formula & symmetry & method & result \\
\hline
NbIr$_6$Al$_5$ & #71 & DFT-r2SCAN & Nb-4d N(E$_F$) per eV per Nb atom 0.42; Ir-5d N(E$_F$) per eV per Ir atom 0.24; Al-3p N(E$_F$) per eV per Al atom 0.097 \\
La$_4$InBiN & #63 & r²SCAN+rVV10 & La-5d N(E$_F$) per eV per La atom 0.97; La-4f N(E$_F$) per eV per La atom 0.098; In-5s N(E$_F$) per eV per In atom 0.018; In-5p N(E$_F$) per eV per In atom 0.43; Bi-6s N(E$_F$) per eV per Bi atom 0.005; Bi-6p N(E$_F$) per eV per Bi atom 0.076 \\
MgHf2Ti3N6 & C2/m & DFT-r2SCAN & Hf-5d N(E$_F$) per eV per Hf atom 0.22; Ti-3d N(E$_F$) per eV per Ti atom 0.76; N-2p N(E$_F$) per eV per N atom 0.071 \\
Hf$_2$Cr$_4$Ge$_5$ & #72 & DFT-r2SCAN & Hf-5d N(E$_F$) per eV per Hf atom 0.61; Cr-3d N(E$_F$) per eV per Cr atom 0.88; Ge-4s N(E$_F$) per eV per Ge atom 0.034; Ge-4p N(E$_F$) per eV per Ge atom 0.19 \\
CaCoGa & #129 & DFT-r2SCAN & Ca-3d N(E$_F$) per eV per Ca atom 0.38; Co-3d N(E$_F$) per eV per Co atom 0.45; Ga-4s N(E$_F$) per eV per Ga atom 0.029; Ga-4p N(E$_F$) per eV per Ga atom 0.42 \\
Ti6CrSn2 & P-62m & DFT-r2SCAN & Ti-3d N(E$_F$) per eV per Ti atom 0.52; Cr-3d N(E$_F$) per eV per Cr atom 0.17; Sn-5s N(E$_F$) per eV per Sn atom 0.006; Sn-5p N(E$_F$) per eV per Sn atom 0.10 \\
SnAs3 & R-3m & DFT-r2SCAN & Sn-5s N(E$_F$) per eV per Sn atom 0.13; Sn-5p N(E$_F$) per eV per Sn atom 0.22; As-4s N(E$_F$) per eV per As atom 0.021; As-4p N(E$_F$) per eV per As atom 0.15 \\
CaPt2 & P63/mmc & DFT-r2SCAN & Ca-3d N(E$_F$) per eV per Ca atom 0.12; Pt-5d N(E$_F$) per eV per Pt atom 0.49 \\
Al$_8$Fe$_4$Tm & I4/mmm & DFT-r2SCAN & Tm-5d N(E$_F$) per eV per Tm atom 0.49; Fe-3d N(E$_F$) per eV per Fe atom 0.86; Al-3p N(E$_F$) per eV per Al atom 0.18 \\
Cu$_3$Ga$_7$ & #229 & DFT-r2SCAN & Cu-3d N(E$_F$) per eV per Cu atom 0.093; Ga-4s N(E$_F$) per eV per Ga atom 0.099; Ga-4p N(E$_F$) per eV per Ga atom 0.22 \\
Ag5Au2Bi & Immm & DFT-r2SCAN & Ag-4d N(E$_F$) per eV per Ag atom 0.037; Au-5d N(E$_F$) per eV per Au atom 0.071; Bi-6s N(E$_F$) per eV per Bi atom 0.041; Bi-6p N(E$_F$) per eV per Bi atom 0.50 \\
ordered Ta$_{0.0625}$Nb$_{0.9375}$ & #65 & DFT-r2SCAN & Ta-5d N(E$_F$) per eV per Ta atom 1.18; Nb-4d N(E$_F$) per eV per Nb atom 1.17 \\